According to r2SCAN, OsSiZr [P-62m] has an E_f of -0.90 eV/atom.